DFT results

Compound, Symmetry, System, Functional, Remark, Result
Al2WO6, P42/mnm, temperature: 300, r2SCAN, -, lattice thermal conductivity in its best direction at 300 K by the Boltzmann equation in r2SCAN 14.58 W/(m K); mean lattice thermal conductivity with one isotope of each element at 300 K by the Boltzmann equation in r2SCAN 14.14 W/(m K); share of the heat-carrying phonons' scattering that is by four-phonon collisions at 300 K by the Boltzmann equation in r2SCAN 3.7 %; free path beyond which half of the heat is carried at 300 K by the Boltzmann equation in r2SCAN 60.2 nm; lattice thermal conductivity along a at 300 K by the Boltzmann equation in r2SCAN 14.58 W/(m K); lattice thermal conductivity along b at 300 K by the Boltzmann equation in r2SCAN 14.58 W/(m K)
Hf6MoSb2, P-62m, -, r2SCAN, -, elastic constant (C11) 171 GPa; elastic constant (C12) 131 GPa; elastic constant (C13) 86.2 GPa; elastic constant (C33) 173 GPa; elastic constant (C44) 80.1 GPa
stibnite Sb₂S₃, "Pnma, No. 62", "+1.5% biaxial strain in the (100) plane, other dimensions held", rev-vdW-DF2, -, electron effective mass 0.44 electron masses
YHf, "P6̄m2, No. 187", -, r2SCAN, -, nearest neighbours (Y–Hf) 3.32 Å
NaHSe₂, "P1, No. 1", -, r²SCAN shifted to the HSE06 gap, -, calculated onset above band gap 0.00 eV; onset of direct absorption at 10 per μm 2.19 eV; direct absorption at 589 nm 0.00 per μm; efficiency of an ideal solar cell 0.5 μm thick by direct absorption 20.3 %
LuCu₇O₁₂, "Im3̄, No. 204", -, r2SCAN, -, density 7.19 g/cm³; energy above competing phases 40 meV/atom; cohesive energy 4.30 eV/atom
Li2HgSnS2Te2, Fmm2, -, HSE06, -, calculated band gap 1.15 eV
Y₄N₂S₃, "Pnnm, No. 58", "Zr on the Y site (Zr_Y), site 4g at 0.21 0.44 0, in the growth that favours it most", r²SCAN with HSE06 band edges, further charges may be stable, formation energy with Fermi level at valence band top (charge +1) -1.09 eV; formation energy with Fermi level at valence band top (charge -1) 2.97 eV
P63/mmc V2GaC(0001) on R-3m CuGaO2(11-20), -, -, r²SCAN+rVV10 with HSE06 band edges, this method failed a lab check: a barrier's change between two metals on one substrate, electron barrier 0.84 eV; hole barrier 1.60 eV
LiPaCl₆, "C2/m, No. 12", -, r²SCAN+rVV10, -, bulk modulus 16 GPa
Rb2NaInCl6, P21/c, -, r²SCAN+rVV10, -, field gradient Vzz (Rb) 1.80 ×10²¹ V/m²; field gradient's asymmetry (Rb) 0.52; quadrupole coupling size (Rb) 5.81 MHz; highest NQR line (Rb) 3.04 MHz; field gradient Vzz (Na) 0.073 ×10²¹ V/m²; field gradient's asymmetry (Na) 0.44
CeRhC2, P43, -, r2SCAN, -, mean Bader charge (Ce) 1.73 e; mean Bader charge (Rh) -0.16 e; mean Bader charge (C) -0.79 e